Computed values

Task: estimate the r²SCAN result for Li₃La₃PbSn₂ (P6̄2m).
Answer: ΔE_hull 4 meV/atom, crystal binding energy relative to isolated atoms 3.64 eV atom⁻¹, electronic DOS g(E_F) 0.05 per eV per atom, unrenormalised electronic heat capacity coefficient 1.08 mJ/(mol K²), mass per unit volume 5.85 g/cc and formation energy per atom including spin-orbit coupling -0.772 eV atom⁻¹